DFT results

Formula  Space group  Case  Functional  Remark  Result
CaZnUO5  C2/c  -  r2SCAN  -  calculated density 6.04 g/cc; energy above the lowest-energy combination of other phases 109 meV per atom; cohesive energy 5.81 eV atom⁻¹
GaSeTeTl  P-6m2  -4.5% biaxial strain parallel to (0001)  r²SCAN+D3(BJ)  doubtful  energy difference ΔE with respect to the unstrained lattice 21.76 meV per atom
F7O5V4  P1  -  r²SCAN+U  -  magnetization M 0.00 μB per atom
KBiCdCl6 (potassium bismuth cadmium chloride)  P-31c  -  r²SCAN+rVV10 shifted to the HSE06 gap  -  index of refraction at 589 nm for light polarized perpendicular to the c-axis 1.91; RI at 589 nm (along c) 1.87
C8H20N14Ni  P-1  -  r²SCAN+rVV10  -  pressure derivative of the band gap -89.4 meV/GPa; theoretical bandgap volume deformation potential α_V 1.63 eV; theoretical dE_g^dir/d ln V 1.38 eV; volume scaling exponent of the magnetic moment 0.00; bulk modulus of elasticity 18.2 GPa
Al3O3N  R-3m  O vacancy  r²SCAN with HSE06 band edges  -  ZPL (e⁻ capture at q = +1) 3.27 eV; avg. phonon energy (e⁻ capture at q = +1) 71 meV; peak photon energy emitted if electron capture by the +1 charge state is radiative 2.03 eV
(110)-oriented ordered Mg0.25Zn0.75Te surface  I-42m  outermost layer Zn2Te, subsurface Te, from the bulk band edges  r²SCAN+rVV10  -  surface electron affinity 3.65 eV
Er5NiPb3  P63/mcm  -  r2SCAN  -  perceptual lightness L* 74; a* 5; color parameter b* -4; C* value in CIELAB color space 6